- tetragonal SrGaScS4 (P4/nbm): HSE lowest zone-center optical phonon frequency (negative if imaginary) 46.22 1/cm
- hexagonal Ti5W (P-62m): r²SCAN shortest Ti–Ti distance 2.77 angstrom, NN Ti–W separation 2.84 angstrom
- θ-aluminium oxide, interstitial Cl (Cl_i) diffusion, 1- charge state: CCSD(T) embedded in RPA+ (remark: this method missed its lab check) E_m along [0 1 0] 0.39 eV
- rhombohedral FeAl(BO3)2 (R-3), for T = 300 K: r2SCAN+U median mean free path of heat-carrying phonons 46 nm, median speed of heat-carrying phonons 5.0 km/s, median heat-carrier lifetime 7.8 ps